Task: estimate the r2SCAN+rVV10 result for Sc5Te4Se4 (C2/m).
Answer: unit cell volume (78 atoms) 2087 Å³ and volume per atom 26.76 Å³

Q: What does PET-MAD-S 1.6 (machine-learned potential) give for Hf3Si3N8 (C2)?
A: The unit cell volume (Z = 2) is 325.9 Å³.

Q: What does r2SCAN+rVV10 give for orthorhombic InO(OH) (Pmn21, orthorhombic)?
A: The unit cell volume (8 atoms) is 79.44 Å³.

Q: What does DFT-PBE give for cubic PtAg2 (Fm-3m, cubic)?
A: The unit cell volume is 249.5 Å³ and the number of formula units Z is 4.

Q: What does DFT (r2SCAN) give for orthorhombic TiFe14Ga (Cmmm, orthorhombic)?
A: The unit cell volume is 384.6 Å³ and the number of formula units Z is 2.

Task: estimate the hybrid DFT (HSE06) result for tetragonal NaLiBe2N2 (I4/mcm, tetragonal).
Answer: unit cell volume 231.6 Å³, number of formula units Z 4 and volume per atom 9.650 Å³

Q: What does DFT-PBE give for orthorhombic NaLiC2 (Imm2, orthorhombic)?
A: The unit cell volume (8 atoms) is 123.1 Å³ and the volume per atom is 15.38 Å³.

Task: estimate the DFT (r2SCAN) result for cubic NaAg3S2 (Fd-3m, cubic).
Answer: unit cell volume 1910 Å³ and number of formula units Z 16

Q: What does PBE+U give for BaCuCrF7 (C2)?
A: The unit cell volume is 551.6 Å³ and the number of formula units Z is 4.

Q: What does DFT-PBE give for Ta2NbN3 (P-62m)?
A: The unit cell volume is 139.0 Å³ and the number of formula units Z is 2.

Task: estimate the HSE12s result for ZrPt2Zn (P4/mmm).
Answer: unit cell volume 65.14 Å³ and number of formula units Z 1

Task: estimate the hybrid DFT (HSE06) result for rhombohedral Be2Zn5S5Te2 (R3m, rhombohedral).
Answer: unit cell volume (hexagonal axes) 872.8 Å³ and number of atoms in the cell 42

Task: estimate the GFN1-xTB (tight binding) result for tetragonal Nb7Pt (I4/mmm, tetragonal).
Answer: unit cell volume 293.7 Å³ and number of formula units Z 2

Task: estimate the r2SCAN+rVV10 result for tetragonal Mg2PoSe (I-42d, tetragonal).
Answer: unit cell volume 492.0 Å³ and number of atoms in the cell 16

Task: estimate the DFT-PBEsol result for Cs4RbCuSb2 (R-3m).
Answer: unit cell volume (hexagonal axes, Z = 3) 1009 Å³ and volume per atom 42.04 Å³

Task: estimate the r2SCAN+rVV10 result for tetragonal Al4Sb3P (I-42m, tetragonal).
Answer: unit cell volume (16 atoms) 427.2 Å³ and volume per atom 26.70 Å³

Task: estimate the r2SCAN+rVV10 result for tetragonal Li2PbCd13Se16 (I-42m, tetragonal).
Answer: unit cell volume (64 atoms) 1791 Å³

Task: estimate the optB88-vdW result for ZrW4N5 (I4/m).
Answer: unit cell volume 219.9 Å³ and number of atoms in the cell 20

Task: estimate the HSEsol result for monoclinic SnNbO4 (Cm, monoclinic).
Answer: unit cell volume (24 atoms) 308.2 Å³

Task: estimate the PET-MAD-S 1.6 (machine-learned potential) result for Pt3Mg (Pm-3m).
Answer: unit cell volume (4 atoms) 60.70 Å³

Q: What does SevenNet-0 (machine-learned potential) give for LaNi9In2 (P4/mbm)?
A: The unit cell volume is 336.6 Å³ and the number of formula units Z is 2.

Q: What does DFT (r2SCAN) give for monoclinic HfTi5N6 (C2/m, monoclinic)?
A: The unit cell volume is 237.1 Å³ and the number of atoms in the cell is 24.

Task: estimate the r2SCAN+rVV10 result for triclinic Mn2GeSe5 (P-1, triclinic).
Answer: unit cell volume (16 atoms) 357.3 Å³

Task: estimate the DFT-PBEsol result for spinel CuRh2S4 (Fd-3m).
Answer: unit cell volume (Z = 8) 917.8 Å³

Q: What does DFT (r2SCAN) give for hexagonal Cs2PaF7 (P63mc, hexagonal)?
A: The unit cell volume is 418.4 Å³ and the number of atoms in the cell is 20.

Task: estimate the r2SCAN+D3(BJ)-ATM result for orthorhombic Y6Au4AlGa (Fmmm, orthorhombic).
Answer: unit cell volume (48 atoms) 1098 Å³

Q: What does SevenNet-0 (machine-learned potential) give for YNbO4 (P2/c)?
A: The unit cell volume is 152.2 Å³, the number of atoms in the cell is 12 and the volume per atom is 12.69 Å³.

Task: estimate the DFT (r2SCAN) result for orthorhombic Fe3NiIr2 (Cmmm, orthorhombic).
Answer: unit cell volume (Z = 2) 151.9 Å³

Q: What does r2SCAN+SOC give for C54 TiSi2 (Fddd, orthorhombic)?
A: The unit cell volume is 335.0 Å³, the number of atoms in the cell is 24 and the volume per atom is 13.96 Å³.

Task: estimate the DFT-PBE result for rhombohedral CdHgS2 (R3m, rhombohedral).
Answer: unit cell volume (hexagonal axes) 317.3 Å³ and number of formula units Z 3

Q: What does r2SCAN+D3(BJ) give for monoclinic C18Br2F10N2S2 (P21/c, monoclinic)?
A: The unit cell volume (Z = 2) is 949.2 Å³.

Q: What does hybrid DFT (HSE06) give for orthorhombic Nb4Co (Fmmm, orthorhombic)?
A: The unit cell volume (Z = 4) is 324.1 Å³.